- BaFeO3 [Pm-3m]: DFT-r2SCAN (remark: without LO-TO splitting) highest zone-center phonon frequency 450 cm-1
- Fe2Al13 [P-1]: DFT-r2SCAN net magnetic moment 0.00 μB/atom
- rhombohedral Li3ScO3 [No. 148], (10-10) facet: band alignment in G0W0 (on r2SCAN's bands) (remark: about 1.6 eV more on a face of like energy) surface ionisation energy by G0W0 6.02 eV, surface electron affinity by G0W0 -1.74 eV
- monoclinic AgScCr2O7 [No. 5]: r2SCAN+U elastic constant (C44) 50.9 GPa, elastic constant (C55) 44.3 GPa, elastic constant (C66) 27.4 GPa, elastic constant (C15) -6.3 GPa, elastic constant (C25) 16.9 GPa, elastic constant (C35) 11.5 GPa
- Pb2B2O5 [P1]: DFT-r2SCAN (remark: signs depend on the cell's orientation) Pockels coefficient (r41) -0.46 pm/V, Pockels coefficient (r31) -0.44 pm/V, Pockels coefficient (r33) 0.42 pm/V, Pockels coefficient (r13) -0.33 pm/V, Pockels coefficient (r43) 0.30 pm/V, Pockels coefficient (r12) 0.19 pm/V
- ZrNBr on PbI2: HSE06 with r2SCAN's spin-orbit shift calculated lower sheet's gap 2.54 eV, calculated upper sheet's gap 2.58 eV
- tetragonal Ba2Ca2BiSbO [No. 107], calculated at 300 K: r2SCAN+rVV10 lattice thermal conductivity 2.7 W/(m K), isotopically pure lattice thermal conductivity 2.7 W/(m K), lattice thermal conductivity in 100 nm grains 1.8 W/(m K), lattice thermal diffusivity 2.1 mm²/s, isochoric heat capacity 1.30 MJ/(m³ K), heat capacity weighted anharmonic linewidth percent of frequency 3.7
- CaAgAuZn2 [Imm2]: DFT-r2SCAN elastic constant (C11) 75.6 GPa, elastic constant (C12) 61.9 GPa, elastic constant (C13) 67.8 GPa, elastic constant (C22) 75.3 GPa, elastic constant (C23) 65.0 GPa, elastic constant (C33) 116 GPa
- orthorhombic NiCrO4 [No. 63]: r2SCAN+U bulk over shear modulus 1.58, longitudinal sound speed 6.12 km/s, transverse sound speed 3.58 km/s, mean sound speed 3.97 km/s, Debye temperature 523 K, minimum lattice thermal conductivity 1.4 W/(m K)
- tetragonal VCo5Cu2 [No. 139]: DFT-r2SCAN (remark: doubtful) calculated band gap 0.00 eV
- tetragonal Rb3MgCl5 [No. 140]: r2SCAN+rVV10 shifted to the HSE06 gap refractive index at long wavelengths 1.60, electronic permittivity 2.55, refractive index at 589 nm 1.61, birefringence at long wavelengths 0.000, birefringence at 589 nm 0.000, Abbe number 52
- monoclinic TaNbSe3 [No. 11]: DFT-r2SCAN mean Bader charge (Ta) 1.51 e, mean Bader charge (Nb) 1.24 e, mean Bader charge (Se) -0.92 e
- Rb3WCl2F6 [P-3m1]: r2SCAN+U mean Bader charge (Rb) 0.89 e, mean Bader charge (W) 3.19 e, mean Bader charge (Cl) -0.84 e, mean Bader charge (F) -0.70 e
- hexagonal Ru2Os4Ir [No. 194]: r2SCAN, with independent particles film's extinction coefficient k at 365 nm 4.52, film's refractive index n at 365 nm 3.29
- rhombohedral YbHgO2 [No. 166]: DFT-r2SCAN sizes of spin moments (with spin-orbit coupling, Yb) 0.73 μB
- stannite Cu2ZnGeSe4 [I-42m]: revPBE+D3 lattice constant a 5.540 Å, lattice constant c 11.085 Å; vs experiment: a = 5.61 Å (reported as stannite, Cu/Zn disorder likely, X-ray diffraction)
- Mg3RuIr2Sn3 [P-62m]: DFT-r2SCAN states at Fermi level with spin-orbit coupling 0.45 per eV per atom
- tetragonal CuAuAgIn [No. 119]: DFT-HSE06 volume 17.2 Å³/atom
- tetragonal Hf3RhIr2 [No. 123]: DFT-r2SCAN (remark: metallic, and in good metals electrons carry most of the heat) bulk over shear modulus 3.99, longitudinal sound speed 4.14 km/s, transverse sound speed 1.79 km/s, mean sound speed 2.03 km/s, Debye temperature 233 K, minimum lattice thermal conductivity 0.64 W/(m K)
- hexagonal KLiS [No. 194]: DFT-r2SCAN nearest neighbours (Li–S) 2.42 Å, nearest neighbours (K–Li) 3.30 Å
- monoclinic CsRb2Tl3F6 [No. 12]: DFT-r2SCAN nearest neighbours (Tl–F) 2.55 Å, nearest neighbours (Rb–F) 2.73 Å, nearest neighbours (Cs–F) 2.92 Å
- Sr2MgP2 [Cmc21]: r2SCAN+rVV10 bulk over shear modulus 1.55, longitudinal sound speed 5.27 km/s, transverse sound speed 3.10 km/s, mean sound speed 3.44 km/s, Debye temperature 343 K, minimum lattice thermal conductivity 0.72 W/(m K)
- niobium diboride (11-20) on a rubidium bromide (100) substrate: r2SCAN+rVV10 shortest distance across 2.87 Å, interface dipole 1.98 eV
- molybdenum phosphide (0001) on a ScAl3N4(010) [wurtzite (11-20)] substrate: r2SCAN+rVV10 (remark: this method failed a lab check: work of separation) work of separation 3.20 J/m²